{"compound": "Sn2GeSiO8", "space_group": "Imm2", "method": "DFT (r2SCAN)", "volume of the conventional unit cell [Å³]": 248.7, "number of formula units Z": 2}
{"compound": "SrLaNi8B2", "space_group": "P6/mmm", "method": "DFT (r2SCAN)", "cell volume V (12 atoms) [Å³]": 153.5}
{"compound": "Cu2PbCl6", "space_group": "R3", "method": "rVV10", "volume of the unit cell (hexagonal axes, 27 atoms) [Å³]": 679.0, "volume per atom [Å³]": 25.15}
{"compound": "CuMg2InS4", "space_group": "Pmn21", "method": "DFT (r2SCAN)", "unit cell volume [Å³]": 350.6, "number of atoms in the cell": 16}
{"compound": "Pb2HfNbO6", "space_group": "R3m", "method": "r2SCAN+rVV10", "volume of the conventional unit cell (hexagonal axes) [Å³]": 412.2, "number of atoms in the cell": 30}
{"compound": "Cd2Zn5S6Se", "space_group": "R3m", "method": "DFT-PBE", "unit cell volume (hexagonal axes, 42 atoms) [Å³]": 933.7}
{"compound": "FeCo3Al2", "space_group": "P4/mmm", "method": "MACE-MPA-0 (machine-learned potential)", "cell volume (6 atoms) [Å³]": 69.99}
{"compound": "Hf4CuZn", "space_group": "P4/mmm", "method": "DFT (r2SCAN)", "cell volume V [Å³]": 114.2, "number of formula units Z": 1}
{"compound": "β-Pt2Si", "method": "DFT (r2SCAN)", "unit cell volume (Z = 3) [Å³]": 131.0}
{"compound": "C18H10Te2", "space_group": "P21/c", "method": "HSE06+D3(BJ)", "unit-cell volume (60 atoms) [Å³]": 676.7, "volume per atom [Å³]": 11.28}
{"compound": "GaP3N6", "space_group": "P1", "method": "r2SCAN+rVV10", "unit-cell volume [Å³]": 429.6, "number of formula units Z": 4}
{"compound": "La4NiPt3Zn2", "space_group": "Cm", "method": "PET-OMat-S (machine-learned potential)", "unit cell volume (Z = 2) [Å³]": 450.4}